DFT results

## Zr2Cu2GaAl in P-6m2
SG4 results
cell volume: 98.09 Å³
number of formula units Z: 1

## Cd4As2S in #156
PBEsol results
unit cell volume (Z = 1): 199.4 Å³

## Co2O in #162
r2SCAN results
unit-cell volume: 94.95 Å³
number of atoms in the cell: 9

## Sn2Se5 in #12
r2SCAN results
cell volume V: 424.7 Å³
number of atoms in the cell: 14
volume per atom: 30.34 Å³

## Ni5Zn6 in #71
r2SCAN results
unit cell volume (22 atoms): 269.9 Å³

## FeCoNi3 in #123
r2SCAN results
unit cell volume: 216.2 Å³
number of atoms in the cell: 20
volume per atom: 10.81 Å³

## Ca3Ta2O8 in R-3m
MACE-MPA-0 (machine-learned potential) results
volume of the conventional unit cell (hexagonal axes, Z = 3): 588.1 Å³
volume per atom: 15.08 Å³

## ZrTi2N4 in #227
r2SCANh results
unit cell volume: 649.6 Å³
number of formula units Z: 8

## YAg2 in I4/mmm
PBE results
volume of the conventional unit cell (6 atoms): 130.3 Å³

## TbFeSi in P4/nmm
r2SCAN results
unit-cell volume (Z = 2): 109.3 Å³
volume per atom: 18.22 Å³

## K3P in #225
PBEsol results
unit cell volume (16 atoms): 485.4 Å³

## SbTaO4 in Cmc21
PBEsol results
conventional cell volume: 328.1 Å³
number of formula units Z: 4
volume per atom: 13.67 Å³

## Y2ZnSiN4 in #6
PBEsol results
unit cell volume: 118.8 Å³
number of formula units Z: 1

## CsLi4Pb2Cl13 in #2
r2SCAN+rVV10 results
volume of the conventional unit cell: 484.0 Å³
number of atoms in the cell: 20
volume per atom: 24.20 Å³

## Mg2PbF6 in #162
PBEsol results
unit cell volume: 125.4 Å³
number of formula units Z: 1
volume per atom: 13.93 Å³

## RbO in #225
WC results
conventional cell volume: 175.0 Å³
number of atoms in the cell: 8